compound; symmetry; theory; result
MgZnO2; Pmn21; DFT (PBE); "unit cell volume 98.24 Å³; number of formula units Z 2"
C8H4As2; P21/c; r2SCAN+D3(BJ); "cell volume 418.2 Å³; number of formula units Z 2"
Ba3In2P4; C2/c; r2SCAN+rVV10; "cell volume 1077 Å³; number of atoms in the cell 36; volume per atom 29.91 Å³"
TaWS4; P-6m2; PBE+D3(BJ); "unit cell volume (6 atoms) 108.5 Å³; volume per atom 18.09 Å³"
RbK2MnS4; I-42m; r2SCAN+rVV10; unit cell volume (Z = 2) 487.8 Å³
AlSb; P4/nmm; rev-vdW-DF2; volume of the unit cell (Z = 2) 92.27 Å³
MnPd5; Amm2; DFT (PBEsol); "volume of the unit cell 173.3 Å³; number of atoms in the cell 12; volume per atom 14.44 Å³"
VZn; P4/mmm; r2SCAN meta-GGA; "volume of the unit cell 27.64 Å³; number of atoms in the cell 2"
CuHg2GaS4; Aem2; DFT (PBEsol); cell volume V (32 atoms) 689.6 Å³
YAl3C3; P63mc; r2SCAN meta-GGA; "cell volume 175.6 Å³; number of atoms in the cell 14"
TaNb2Rh; P42/mmc; r2SCAN meta-GGA; unit cell volume (8 atoms) 136.2 Å³
YAg2Pb2; I4/mmm; SCAN+rVV10; cell volume V (10 atoms) 244.6 Å³